Computed values

formula, symmetry, case, functional, remark, M_tot per cell [μ_B], largest atomic spin magnetic moment [μ_B]
trigonal Ge5Si5C2, No. 156, "neutral Si vacancy (V_Si) (next to 3 C and 1 Ge), 36-site supercell", ωB97X, doubtful, 0.500, 0.062
rhombohedral PdBa2Se, No. 166, "neutral Pd vacancy (V_Pd), 28-site supercell", PBEsol, "doubtful: the moment doesn't fit the electron count, so bands are partly filled on this k-mesh", 1, 0.013